## rock-salt PbSe in Fm-3m
DFT (LDA) results
conventional cell volume (8 atoms): 219.3 Å³
volume per atom: 27.41 Å³

## CdPtSi in Pnma
DFT-PBEsol results
unit cell volume (Z = 4): 198.7 Å³
volume per atom: 16.56 Å³